With AM05, we obtain for Hf1 N8 Si5 [F-43m] a volume of the unit cell (56 atoms) of 514.4 Å³ and a volume per atom of 9.187 Å³.
With r2SCAN, we obtain for In1 W3 [Fm-3m] a cell volume of 269.4 Å³ and a number of formula units Z of 4.
With PBE, we obtain for aluminium antimonide (AlSb) a conventional cell volume (8 atoms) of 244.2 Å³.
With PBE, we obtain for Se4 Y2 Zn1 [Fd-3m] a unit cell volume (Z = 8) of 1533 Å³.
Calculations on As3 Ge2 P1 [Pmm2] with HSE06 yield a unit cell volume of 621.1 Å³ and a number of formula units Z of 4.
With LDA, we obtain for chromium heminitride (Cr2N) [P-31m] a unit cell volume of 82.08 Å³ and a number of atoms in the cell of 9.
With optB86b-vdW, we obtain for demicheleite-(Cl) (BiSCl) [Pnma] a volume of the unit cell of 308.0 Å³, a number of atoms in the cell of 12 and a volume per atom of 25.67 Å³.
With r2SCAN, we obtain for Al1 In1 O3 [R32] a cell volume V (hexagonal axes) of 316.2 Å³ and a number of formula units Z of 6.
Calculations on ZnCdTe2 [R3m] with PBEsol yield a cell volume V (hexagonal axes) of 372.9 Å³ and a number of atoms in the cell of 12.
Calculations on Ag1 F24 Hg6 In1 O4 Si4 [P1] with r2SCAN yield a unit cell volume (Z = 1) of 485.2 Å³ and a volume per atom of 12.13 Å³.
With r2SCAN, we obtain for L12 ScPd3 [Pm-3m] a unit cell volume of 62.75 Å³ and a number of atoms in the cell of 4.
Calculations on Bi8 Ni3 Sr4 [P-4m2] with r²SCAN+rVV10 yield a unit-cell volume of 433.8 Å³, a number of formula units Z of 1 and a volume per atom of 28.92 Å³.
Calculations on Fe1 Mn1 Ni9 Pd1 [P4mm] with PBEsol yield a cell volume V (12 atoms) of 131.9 Å³.
With r2SCAN, we obtain for N3 Ti1 W1 [Imm2] a volume of the conventional unit cell of 108.9 Å³ and a number of atoms in the cell of 10.
Calculations on CdSnSb2 [Pmma] with r²SCAN+rVV10 yield a volume of the conventional unit cell of 276.4 Å³ and a number of atoms in the cell of 8.
With HSE06, we obtain for Co2 Ge1 Zn2 [P-3m1] a unit-cell volume (5 atoms) of 66.56 Å³ and a volume per atom of 13.31 Å³.